Simulation summary

HISS gives La6Tl3In (Pmm2) (remark: doubtful: it relaxed to a cell whose proportions differ from the given one's by over 8%) a calculated band gap of 0.00 eV. HSE06 gives Rb2LiSnAs2 (Ibam) a calculated band gap of 0.00 eV. r2SCAN+rVV10 predicts that PuTeCl (P21/m) has a calculated band gap of 0.61 eV. PBEsol predicts that zinc-blende CdTe (F-43m) (+1% uniaxial strain along [111], other dimensions held) has a calculated band gap of 0.58 eV. As measured, unstrained CdTe (F-43m) has a band gap of 1.56 eV (0 K). r2SCAN predicts that Zn3Ga5 (R-3m) has a calculated band gap of 0.00 eV. HSE06 predicts that ScSnO2F (P4mm) has a calculated band gap of 3.00 eV. HSE06 predicts that Ti6In2C (P4/mmm) has a calculated band gap of 0.00 eV. r2SCAN+rVV10, corrected for spin-orbit coupling predicts that Cs3Bi2I6Cl3 (P-3m1) has a calculated band gap of 1.56 eV. When Cs3Bi2I6Cl3 (P-3m1) is measured, the band gap is 2.07 eV. HSE06+D3(BJ) predicts that 1T-hafnium(IV) telluride (P-3m1) (+1.2% shear strain between [11-20] and [0001]) has a calculated band gap of 0.00 eV. HSE06 predicts that TlPbZrTaO6 (Aem2) has a calculated band gap of 3.23 eV. evGW0@PBEsol gives NaTlCaS2 (C2/m) a calculated band gap of 2.98 eV. HSE06 gives potassium orthonitrate (Pnma) a calculated band gap of 5.41 eV.